Simulation summary

r2SCAN+rVV10 run on Ta2Mo2O11 (space group R-3m) finished: bulk modulus = 55 GPa
r²SCAN run on Cu2GeSe2S (space group Imm2) finished: single-crystal elastic constant C44 = 44.0 GPa, single-crystal elastic constant C55 = 43.1 GPa, single-crystal elastic constant C66 = 20.8 GPa